First-principles data

Sn3Se2S in P-3m1 was studied in r²SCAN+rVV10, where its energy above hull equals 61 meV/atom, its cohesive energy equals 3.58 eV/atom, its states at Fermi level equals 0.011 per eV per atom, its unenhanced Sommerfeld coefficient equals 0.18 mJ/(mol K²), its density equals 5.84 g/cm³ and its formation energy with spin-orbit coupling equals -0.421 eV/atom.
Y$_{3}$SbP in Pnma, No. 62 was studied in r²SCAN+rVV10, where its energy above hull equals 42 meV/atom, its cohesive energy equals 5.20 eV/atom, its states at Fermi level equals 0.55 per eV per atom, its unenhanced Sommerfeld coefficient equals 6.50 mJ/(mol K²), its density equals 5.39 g/cm³ and its formation energy with spin-orbit coupling equals -1.327 eV/atom.
Ru2AlSi in P4/mmm was studied in r2SCAN, where its energy above hull equals 12 meV/atom, its cohesive energy equals 5.97 eV/atom, its states at Fermi level equals 0.41 per eV per atom, its unenhanced Sommerfeld coefficient equals 3.88 mJ/(mol K²) and its density equals 8.44 g/cm³.
Within r2SCAN, Sr$_{2}$Au$_{15}$In$_{2}$ in R$\bar{3}$m, No. 166 is found to have an energy above hull of 31 meV/atom, a cohesive energy of 3.48 eV/atom, a states at Fermi level of 0.38 per eV per atom, an unenhanced Sommerfeld coefficient of 16.9 mJ/(mol K²), a density of 14.38 g/cm³ and a formation energy with spin-orbit coupling of -0.334 eV/atom.
LaPt$_{4}$P$_{6}$ in C2/c, No. 15 was studied in r2SCAN, where its energy above hull equals 44 meV/atom, its cohesive energy equals 5.22 eV/atom, its states at Fermi level equals 0.32 per eV per atom, its unenhanced Sommerfeld coefficient equals 8.4 mJ/(mol K²), its density equals 9.55 g/cm³ and its formation energy with spin-orbit coupling equals -0.937 eV/atom.
Within r²SCAN+U, CuNi$_{2}$Mn$_{3}$(PO$_{4}$)$_{6}$ in P1, No. 1 is found to have an energy above hull of 54 meV/atom, a states at Fermi level of 0.13 per eV per atom, an unenhanced Sommerfeld coefficient of 10.8 mJ/(mol K²) and a density of 3.68 g/cm³.
Within r2SCAN, V5Mo4Ni in P4/mmm is found to have an energy above hull of 47 meV/atom, a cohesive energy of 5.16 eV/atom, a states at Fermi level of 0.73 per eV per atom, an unenhanced Sommerfeld coefficient of 17.3 mJ/(mol K²) and a density of 8.33 g/cm³.
Within r2SCAN, Ca2FeIr3Ge4 in P-4m2 is found to have an energy above hull of 87 meV/atom, a cohesive energy of 5.13 eV/atom, a states at Fermi level of 0.51 per eV per atom, an unenhanced Sommerfeld coefficient of 12.0 mJ/(mol K²), a density of 9.33 g/cm³ and a formation energy with spin-orbit coupling of -0.544 eV/atom.
Within r2SCAN, ScIrSb in F-43m is found to have an energy above hull of 0.0 meV/atom, a cohesive energy of 5.54 eV/atom, a states at Fermi level of 0.82 per eV per atom, an unenhanced Sommerfeld coefficient of 5.79 mJ/(mol K²), a density of 9.49 g/cm³ and a formation energy with spin-orbit coupling of -0.957 eV/atom.
YRh$_{3}$Ge$_{2}$ in Imma, No. 74 was studied in r2SCAN, where its energy above hull equals 0.0 meV/atom, its cohesive energy equals 5.58 eV/atom, its states at Fermi level equals 0.15 per eV per atom, its unenhanced Sommerfeld coefficient equals 2.10 mJ/(mol K²) and its density equals 9.00 g/cm³.
Within r2SCAN, Hf$_{2}$Pt$_{2}$Sn in P4/mbm, No. 127 is found to have an energy above hull of 159 meV/atom, a cohesive energy of 6.45 eV/atom, a states at Fermi level of 0.37 per eV per atom, an unenhanced Sommerfeld coefficient of 4.35 mJ/(mol K²), a density of 14.98 g/cm³ and a formation energy with spin-orbit coupling of -0.969 eV/atom.
Within r2SCAN, Mg2Ga8Al in P4/mmm is found to have an energy above hull of 90 meV/atom, a cohesive energy of 2.70 eV/atom, a states at Fermi level of 0.35 per eV per atom, an unenhanced Sommerfeld coefficient of 9.0 mJ/(mol K²) and a density of 5.26 g/cm³.
CaLaPdGa in Amm2, No. 38 was studied in r2SCAN, where its energy above hull equals 65 meV/atom, its cohesive energy equals 3.90 eV/atom, its states at Fermi level equals 0.85 per eV per atom, its unenhanced Sommerfeld coefficient equals 8.04 mJ/(mol K²) and its density equals 5.70 g/cm³.
Sc8C4O in R-3m was studied in r2SCAN, where its energy above hull equals 24 meV/atom, its cohesive energy equals 6.08 eV/atom, its states at Fermi level equals 0.30 per eV per atom, its unenhanced Sommerfeld coefficient equals 9.2 mJ/(mol K²) and its density equals 3.45 g/cm³.
MgZrCo in Cmcm, No. 63 was studied in r2SCAN, where its energy above hull equals 83 meV/atom, its cohesive energy equals 4.17 eV/atom, its states at Fermi level equals 0.62 per eV per atom, its unenhanced Sommerfeld coefficient equals 4.38 mJ/(mol K²) and its density equals 5.20 g/cm³.
CsTlAgTe$_{2}$ in C2/m, No. 12 was studied in r²SCAN+rVV10, where its energy above hull equals 99 meV/atom, its cohesive energy equals 2.76 eV/atom, its states at Fermi level equals 0.15 per eV per atom, its unenhanced Sommerfeld coefficient equals 1.80 mJ/(mol K²), its density equals 5.88 g/cm³ and its formation energy with spin-orbit coupling equals -0.486 eV/atom.